Computed values

We ran r²SCAN on rhombohedral ZnAl₄ intermetallic (R3̄m) and found that its partial DOS of Zn 3d states at E_F per eV and Zn atom is 0.013 and its partial DOS of Al 3p states at E_F per eV and Al atom is 0.25.

We ran r²SCAN on tetragonal AsB₂Mg₂Rh₅ (P4/mbm) and found that its partial DOS of Rh 4d states at E_F per eV and Rh atom is 0.55, its partial DOS of B 2p states at E_F per eV and B atom is 0.11, its partial DOS of As 4s states at E_F per eV and As atom is 0.15 and its partial DOS of As 4p states at E_F per eV and As atom is 0.41.

When monoclinic yttrium cobalt silicide (Y₃CoSi₃) (C2/m) is calculated with r²SCAN, the partial DOS of Y 4d states at E_F per eV and Y atom is 0.71, the partial DOS of Co 3d states at E_F per eV and Co atom is 0.58 and the partial DOS of Si 3p states at E_F per eV and Si atom is 0.20.

When hexagonal ZrCuZn intermetallic (P6̄2m) is calculated with r²SCAN, the partial DOS of Zr 4d states at E_F per eV and Zr atom is 1.46, the partial DOS of Cu 3d states at E_F per eV and Cu atom is 0.16 and the partial DOS of Zn 3d states at E_F per eV and Zn atom is 0.014.

When tetragonal BaMg₂PtGa intermetallic (P4/mmm) is calculated with r²SCAN, the partial DOS of Ba 5d states at E_F per eV and Ba atom is 0.64, the partial DOS of Pt 5d states at E_F per eV and Pt atom is 0.15, the partial DOS of Ga 4s states at E_F per eV and Ga atom is 0.015 and the partial DOS of Ga 4p states at E_F per eV and Ga atom is 0.28.

When Heusler GaRu₂Ta (Fm3̄m) is calculated with r²SCAN, the partial DOS of Ru 4d states at E_F per eV and Ru atom is 0.009, the partial DOS of Ta 5d states at E_F per eV and Ta atom is 0.042, the partial DOS of Ga 4s states at E_F per eV and Ga atom is 0.00 and the partial DOS of Ga 4p states at E_F per eV and Ga atom is 0.001.

When rhombohedral Ag₂Zn₃ intermetallic (R3̄m) is calculated with r²SCAN, the partial DOS of Ag 4d states at E_F per eV and Ag atom is 0.031 and the partial DOS of Zn 3d states at E_F per eV and Zn atom is 0.006.

We ran r²SCAN on monoclinic Ca₂Au₇Sn₂ intermetallic (C2/m) and found that its partial DOS of Ca 3d states at E_F per eV and Ca atom is 0.40, its partial DOS of Au 5d states at E_F per eV and Au atom is 0.088, its partial DOS of Sn 5s states at E_F per eV and Sn atom is 0.062 and its partial DOS of Sn 5p states at E_F per eV and Sn atom is 0.63.